NiAlP (#216) was studied in GGA-PBEsol, where its softest optical mode frequency at q = 0 (negative if unstable) equals 260.0 cm-1, its average linear thermal expansion coefficient at 300 K equals 10.98 10⁻⁶/K, its Grüneisen constant γ at 300 K equals 1.780, its isobaric heat capacity Cp at T = 300 K equals 66.84 J/(mol K) and its entropy S at T = 298.15 K equals 70.17 J/(mol K).
Within PBEsol+DMFT, WTi₂IrO₈ (#35) (at a pressure of 20 GPa) is found to have a γel of 7.09 mJ/(mol K²).